DFT results

tetragonal KBaPuO4 (space group I4mm) by DFT (r2SCAN) → distance to the next valence band of its spin 0.21 eV